| formula | symmetry | case | functional | remark | result |
|---|---|---|---|---|---|
| Pd4Pt3Ag2 | C2/m | - | r2SCAN meta-GGA | - | magnetisation 0.077 T; spin polarisation at Fermi level -10 % |
| PtCu2Au | Cmmm | - | r2SCAN meta-GGA | - | mean Bader basin volume (Pt) 17.7 Å³; mean Bader basin volume (Cu) 10.4 Å³; mean Bader basin volume (Au) 17.1 Å³ |
| La6TaO12 | R-3 | - | r2SCAN meta-GGA | - | volume 16.1 Å³/atom |
| periclase (MgO) | - | substitutional F impurity at the O site neighboring a substitutional B impurity at the Mg site | r2SCAN meta-GGA | B_Mg–F_O can rearrange into a lower defect | binding energy (positive if they attract) (B_Mg(+1) + F_O(+1) → B_Mg–F_O(+2)) 0.36 eV; binding energy (positive if they attract) (B_Mg(0) + F_O(+1) → B_Mg–F_O(+1)) 0.86 eV; binding energy (positive if they attract) (B_Mg(-1) + F_O(+1) → B_Mg–F_O(0)) 1.46 eV |
| Ac3Cu2GaO9 | P-3m1 | - | r2SCAN shifted to the HSE06 gap | - | computed onset above band gap 0.07 eV; onset of direct absorption at 10 per μm 2.24 eV; direct absorption at 589 nm 4.1 per μm; efficiency of an ideal solar cell 0.5 μm thick by direct absorption 26.6 % |
| Sr2LaPt9 | R-3m | - | r2SCAN meta-GGA | - | electrons per atom (filled shells, La 5d) 2.0; band centre from the Fermi level (filled shells, La 5d) -3.41 eV; electrons per atom (filled shells, La 4f) 0.2; band centre from the Fermi level (filled shells, La 4f) -2.31 eV; electrons per atom (filled shells, Pt 5d) 9.1; band centre from the Fermi level (filled shells, Pt 5d) -3.25 eV |
| SrLa3Mn3CrO12 | R3 | - | r2SCAN+U | - | mean on site force constant (Sr) 111 N/m; mean on site force constant (La) 161 N/m; mean on site force constant (Mn) 363 N/m; mean on site force constant (Cr) 353 N/m; mean on site force constant (O) 157 N/m |
| HgZn2Se3 | Cc | Se vacancy, site 4a at 0.14 0.09 0.4 | r2SCAN+rVV10 with HSE06 band edges | - | transition level above valence band (+2/0) 0.53 eV; transition level below conduction band (+2/0) 0.91 eV |
| G-phase Ti6Co16Si7(100) slab | - | top layer 4 Co, then 4 Co and Ti | r2SCAN meta-GGA | - | work function 4.48 eV |
| Y3Mg2RhIr2Sn | Amm2 | - | r2SCAN meta-GGA | - | field gradient Vzz (Sn) 2.39 ×10²¹ V/m²; field gradient's asymmetry (Sn) 0.92 |
| Zr12As13 | R-3m | - | r2SCAN meta-GGA | - | net magnetic moment 0.00 μB/atom |
| K2BiScSe4 | P2/m | - | HSE06 hybrid DFT | - | computed band gap 2.37 eV |
| AgZn2BO4 | I-42m | - | r2SCAN meta-GGA | - | field gradient Vzz (B) -0.112 ×10²¹ V/m²; field gradient's asymmetry (B) 0.00; quadrupole coupling size (B) 0.110 MHz; highest NQR line (B) 0.055 MHz; field gradient Vzz (O) -5.72 ×10²¹ V/m²; field gradient's asymmetry (O) 0.89 |
| V4GaSnC2 | P-6m2 | - | DFT (PBEsol) | - | lowest optical phonon at the zone centre (negative if imaginary) 85.01 cm⁻¹ |
| HfSiO4 with a NbZr overlayer | - | - | r2SCAN with HSE06 band edges | a learned potential made the glass; doubtful | hole barrier 4.86 eV |
| FeCoNi3 | Cmcm | - | r2SCAN meta-GGA | - | states at the Fermi level 0.60 per eV per atom |